| Compound | Space group | Functional | CV,m at 50 K [J/(mol K)] | CV,m at 100 K [J/(mol K)] | CV,m at 200 K [J/(mol K)] | CV,m at 298 K [J/(mol K)] | CV,m at 600 K [J/(mol K)] | CV,m at 1000 K [J/(mol K)] |
|---|---|---|---|---|---|---|---|---|
| CoMnCrO4 | P4122 | r²SCAN+U | 9.8 | 37.1 | 92.4 | 126.0 | 159.6 | 168.7 |
| BaSnS2 | P21/c | r²SCAN+rVV10 | 38.4 | 67.6 | 88.8 | 94.4 | 98.4 | 99.2 |
| calcium zinc oxysulfide (CaZnOS) | P63mc | r2SCAN meta-GGA | 18.0 | 44.8 | 74.8 | 86.4 | 96.0 | 98.4 |
| NdZn5 | P6/mmm | r2SCAN meta-GGA | 58.8 | 111.0 | 138.0 | 144.0 | 148.2 | 149.4 |
| KMgIrCl6 | P-31c | r²SCAN+rVV10 | 63.0 | 128.7 | 188.1 | 206.1 | 219.6 | 223.2 |
| Mn2Pt2O7 | Fd-3m | r²SCAN+U | 28 | 84 | 163 | 206 | 253 | 266 |
| Li5TaO5 | C2/m | r2SCAN meta-GGA | 16 | 60 | 153 | 202 | 252 | 266 |
| BaSiS3 | C2/c | r²SCAN+rVV10 | 36.5 | 67.5 | 96.0 | 108.5 | 120.0 | 123.0 |
| dicobalt carbide (Co2C) | Pnnm | r2SCAN meta-GGA | 6.9 | 25.2 | 46.8 | 57.9 | 69.6 | 72.9 |
| ZnInGaSe4 | I-4 | r²SCAN+rVV10 | 61.6 | 117.6 | 156.1 | 165.9 | 172.2 | 173.6 |
| HoGaO3 | Pnma | r2SCAN meta-GGA | 14.5 | 39.0 | 77.5 | 97.5 | 116.5 | 121.5 |
| Ag2CdSiSe2S2 | C2 | r2SCAN meta-GGA | 77.6 | 126.4 | 168.8 | 183.2 | 195.2 | 197.6 |